Q: What does r2SCAN give for antifluorite Mg2Pb (absolute temperature 300 K)?
A: The 100 × F_cubic/F_harmonic at classical thermal displacements is 24, the four-phonon percentage of the total scattering rate of heat-carrying phonons is 13 and the percentage contribution of tunneling to thermal conductivity is 2.

Q: What does r2SCAN give for V2C (Pbcn) (at 600 K)?
A: The 100 × F_cubic/F_harmonic at classical thermal displacements is 17, the four-phonon percentage of the total scattering rate of heat-carrying phonons is 13 and the percentage contribution of tunneling to thermal conductivity is 1.

Task: estimate the r2SCAN result for defect chalcopyrite ZnGa2S4 (absolute temperature 600 K).
Answer: 100 × F_cubic/F_harmonic at classical thermal displacements 24, four-phonon percentage of the total scattering rate of heat-carrying phonons 14 and percentage contribution of tunneling to thermal conductivity 2

Q: What does r2SCAN give for PrP5 (P21/m) (at 300 K)?
A: The 100 × F_cubic/F_harmonic at classical thermal displacements is 17, the four-phonon percentage of the total scattering rate of heat-carrying phonons is 4 and the percentage contribution of tunneling to thermal conductivity is 2.

Task: estimate the r2SCAN result for Gd2SnS5 (Pbam, #55) (absolute temperature 300 K).
Answer: 100 × F_cubic/F_harmonic at classical thermal displacements 17, four-phonon percentage of the total scattering rate of heat-carrying phonons 5 and percentage contribution of tunneling to thermal conductivity 6

Q: What does r2SCAN give for LiGaRh4O8 (F-43m, #216) (absolute temperature 300 K)?
A: The 100 × F_cubic/F_harmonic at classical thermal displacements is 15, the four-phonon percentage of the total scattering rate of heat-carrying phonons is 3 and the percentage contribution of tunneling to thermal conductivity is 0.00.

Q: What does r2SCAN give for Ba6Mg11F34 (P-1, #2) (absolute temperature 600 K)?
A: The 100 × F_cubic/F_harmonic at classical thermal displacements is 26, the four-phonon percentage of the total scattering rate of heat-carrying phonons is 17 and the percentage contribution of tunneling to thermal conductivity is 64.

Q: What does r2SCAN+rVV10 give for MgGaAlTe4 (I-4) (at 600 K)?
A: The 100 × F_cubic/F_harmonic at classical thermal displacements is 27, the four-phonon percentage of the total scattering rate of heat-carrying phonons is 15 and the percentage contribution of tunneling to thermal conductivity is 3.

Q: What does r2SCAN+rVV10 give for AcPaS4 (P4/mmm) (at 300 K)?
A: The 100 × F_cubic/F_harmonic at classical thermal displacements is 17, the four-phonon percentage of the total scattering rate of heat-carrying phonons is 5 and the percentage contribution of tunneling to thermal conductivity is 5.

Q: What does r2SCAN give for Rb2USi4O12 (P-1) (at 300 K)?
A: The 100 × F_cubic/F_harmonic at classical thermal displacements is 14.

Task: estimate the r2SCAN+U result for Mn3Nb6O11 (P-3m1) (at 600 K).
Answer: 100 × F_cubic/F_harmonic at classical thermal displacements 19, four-phonon percentage of the total scattering rate of heat-carrying phonons 7 and percentage contribution of tunneling to thermal conductivity 8

Task: estimate the r2SCAN+rVV10 result for Cs2SeCl6 (Fm-3m, #225) (absolute temperature 300 K).
Answer: 100 × F_cubic/F_harmonic at classical thermal displacements 22, four-phonon percentage of the total scattering rate of heat-carrying phonons 17 and percentage contribution of tunneling to thermal conductivity 12

Q: What does r2SCAN give for CuZn2AlSe4 (I-42m, #121) (absolute temperature 300 K)?
A: The 100 × F_cubic/F_harmonic at classical thermal displacements is 21, the four-phonon percentage of the total scattering rate of heat-carrying phonons is 14 and the percentage contribution of tunneling to thermal conductivity is 2.

Q: What does r2SCAN give for Al2O3 (Pbca, #61) (absolute temperature 600 K)?
A: The 100 × F_cubic/F_harmonic at classical thermal displacements is 14, the four-phonon percentage of the total scattering rate of heat-carrying phonons is 6 and the percentage contribution of tunneling to thermal conductivity is 20.

Q: What does r2SCAN give for Cr3Se3S (Cm, #8) (absolute temperature 300 K)?
A: The 100 × F_cubic/F_harmonic at classical thermal displacements is 18, the four-phonon percentage of the total scattering rate of heat-carrying phonons is 4 and the percentage contribution of tunneling to thermal conductivity is 2.

Task: estimate the r2SCAN+rVV10 result for CaCl2-type CaBr2 (Pnnm) (at 300 K).
Answer: 100 × F_cubic/F_harmonic at classical thermal displacements 26, four-phonon percentage of the total scattering rate of heat-carrying phonons 23 and percentage contribution of tunneling to thermal conductivity 7

Task: estimate the r2SCAN result for AgMg3(CO3)4 (C2, #5) (absolute temperature 600 K).
Answer: 100 × F_cubic/F_harmonic at classical thermal displacements 19, four-phonon percentage of the total scattering rate of heat-carrying phonons 22 and percentage contribution of tunneling to thermal conductivity 36

Q: What does r2SCAN give for KNa2AuO2 (Pnnm, #58) (absolute temperature 300 K)?
A: The 100 × F_cubic/F_harmonic at classical thermal displacements is 25, the four-phonon percentage of the total scattering rate of heat-carrying phonons is 9 and the percentage contribution of tunneling to thermal conductivity is 9.

Q: What does r2SCAN give for Mg2Pd3O8 (C2/m, #12) (absolute temperature 300 K)?
A: The 100 × F_cubic/F_harmonic at classical thermal displacements is 14, the four-phonon percentage of the total scattering rate of heat-carrying phonons is 3 and the percentage contribution of tunneling to thermal conductivity is 1.

Task: estimate the r2SCAN+rVV10 result for Y4TeSe5 (C2/m) (at 300 K).
Answer: 100 × F_cubic/F_harmonic at classical thermal displacements 19, four-phonon percentage of the total scattering rate of heat-carrying phonons 10 and percentage contribution of tunneling to thermal conductivity 5

Q: What does r2SCAN+U give for β-BaV2(P2O7)2 (absolute temperature 600 K)?
A: The 100 × F_cubic/F_harmonic at classical thermal displacements is 18, the four-phonon percentage of the total scattering rate of heat-carrying phonons is 15 and the percentage contribution of tunneling to thermal conductivity is 27.

Q: What does r2SCAN+rVV10 give for Fe2SeS (P4mm, #99) (absolute temperature 300 K)?
A: The 100 × F_cubic/F_harmonic at classical thermal displacements is 21, the four-phonon percentage of the total scattering rate of heat-carrying phonons is 32 and the percentage contribution of tunneling to thermal conductivity is 1.

Task: estimate the r2SCAN+rVV10 result for SbP5 (Cm, #8) (absolute temperature 600 K).
Answer: 100 × F_cubic/F_harmonic at classical thermal displacements 21, four-phonon percentage of the total scattering rate of heat-carrying phonons 18 and percentage contribution of tunneling to thermal conductivity 4

Task: estimate the r2SCAN+rVV10 result for Cs3LaY2S6 (C2/m, #12) (absolute temperature 600 K).
Answer: 100 × F_cubic/F_harmonic at classical thermal displacements 27, four-phonon percentage of the total scattering rate of heat-carrying phonons 15 and percentage contribution of tunneling to thermal conductivity 12

Task: estimate the r2SCAN result for Gd5Lu3O12 (I2_12_12_1, #24) (absolute temperature 600 K).
Answer: 100 × F_cubic/F_harmonic at classical thermal displacements 21, four-phonon percentage of the total scattering rate of heat-carrying phonons 5 and percentage contribution of tunneling to thermal conductivity 17

Task: estimate the r2SCAN result for CoRu7 (P-6m2) (at 300 K).
Answer: 100 × F_cubic/F_harmonic at classical thermal displacements 13, four-phonon percentage of the total scattering rate of heat-carrying phonons 13 and percentage contribution of tunneling to thermal conductivity 1

Q: What does r2SCAN give for Hf2S (P6_3/mmc, #194) (absolute temperature 300 K)?
A: The 100 × F_cubic/F_harmonic at classical thermal displacements is 15, the four-phonon percentage of the total scattering rate of heat-carrying phonons is 10 and the percentage contribution of tunneling to thermal conductivity is 0.00.

Q: What does r2SCAN give for Zn3BeSe4 (P-43m, #215) (absolute temperature 300 K)?
A: The 100 × F_cubic/F_harmonic at classical thermal displacements is 19, the four-phonon percentage of the total scattering rate of heat-carrying phonons is 13 and the percentage contribution of tunneling to thermal conductivity is 1.

Q: What does r2SCAN give for CaCuF4 (I4/mcm, #140) (absolute temperature 300 K)?
A: The 100 × F_cubic/F_harmonic at classical thermal displacements is 20, the four-phonon percentage of the total scattering rate of heat-carrying phonons is 10 and the percentage contribution of tunneling to thermal conductivity is 9.

Q: What does r2SCAN+U give for BaMnO2Br (Cmcm, #63) (absolute temperature 300 K)?
A: The 100 × F_cubic/F_harmonic at classical thermal displacements is 18, the four-phonon percentage of the total scattering rate of heat-carrying phonons is 17 and the percentage contribution of tunneling to thermal conductivity is 4.

Task: estimate the r2SCAN result for columbite-type ZnV2O6 (absolute temperature 600 K).
Answer: 100 × F_cubic/F_harmonic at classical thermal displacements 21, four-phonon percentage of the total scattering rate of heat-carrying phonons 14 and percentage contribution of tunneling to thermal conductivity 47

Task: estimate the r2SCAN result for BaTb2PdO5 (P4/mbm, #127) (absolute temperature 600 K).
Answer: 100 × F_cubic/F_harmonic at classical thermal displacements 21, four-phonon percentage of the total scattering rate of heat-carrying phonons 15 and percentage contribution of tunneling to thermal conductivity 30